Simulation summary

Task: estimate the r2SCAN+rVV10 result for amorphous Ta0.6Zr0.32Si0.08O2.3 (remark: a learned potential made the glass).
Answer: vibrational entropy at 300 K 2.36 k_B per atom and vibrational zero-point energy 73.1 meV/atom

Task: estimate the r2SCAN+rVV10 result for amorphous Al0.32La0.31Si0.25Zr0.12O1.685 (remark: a learned potential made the glass).
Answer: vibrational entropy at 300 K 2.19 k_B per atom and vibrational zero-point energy 79.7 meV/atom

Q: What does r2SCAN+rVV10 give for amorphous Ge35As15Sn15Te35 (remark: a learned potential made the glass)?
A: The vibrational entropy at 300 K is 5.35 k_B per atom and the vibrational zero-point energy is 22.0 meV/atom.

Q: What does r²SCAN give for amorphous Ni60Fe34Cu6 (remark: a learned potential made the glass; some cells are partly ordered)?
A: The vibrational entropy at 300 K is 3.67 k_B per atom and the vibrational zero-point energy is 35.7 meV/atom.

Q: What does r2SCAN+rVV10 give for amorphous Si0.53Ca0.47O1.53 (remark: a learned potential made the glass)?
A: The vibrational entropy at 300 K is 2.07 k_B per atom and the vibrational zero-point energy is 85.9 meV/atom.

Task: estimate the r2SCAN+rVV10 result for amorphous Si76N24 at 2.488 g/cm³ (remark: a learned potential made the glass).
Answer: vibrational entropy at 300 K 1.97 k_B per atom and vibrational zero-point energy 77.5 meV/atom

Q: What does r2SCAN+rVV10 give for amorphous La0.5Bi0.39Hf0.11O1.555 (remark: a learned potential made the glass)?
A: The vibrational entropy at 300 K is 3.32 k_B per atom and the vibrational zero-point energy is 49.7 meV/atom.

Q: What does r2SCAN+rVV10 give for amorphous Al0.56Si0.23Ca0.21O1.51 (remark: a learned potential made the glass)?
A: The vibrational entropy at 300 K is 1.82 k_B per atom and the vibrational zero-point energy is 89.2 meV/atom.

Q: What does r2SCAN+rVV10 give for amorphous Hf0.89Ba0.11O1.89 (remark: a learned potential made the glass)?
A: The vibrational entropy at 300 K is 2.59 k_B per atom and the vibrational zero-point energy is 65.1 meV/atom.

Q: What does r2SCAN+rVV10 give for amorphous Sb20As10Se53Te17 (remark: a learned potential made the glass)?
A: The vibrational entropy at 300 K is 5.48 k_B per atom and the vibrational zero-point energy is 21.8 meV/atom.

Task: estimate the r²SCAN result for B28C6Co60W6 glass (remark: a learned potential made the glass).
Answer: vibrational entropy at 300 K 2.67 k_B per atom and vibrational zero-point energy 57.6 meV/atom

Q: What does r2SCAN+rVV10 give for amorphous P14Se47Te39 (remark: a learned potential made the glass)?
A: The vibrational entropy at 300 K is 5.38 k_B per atom and the vibrational zero-point energy is 24.8 meV/atom.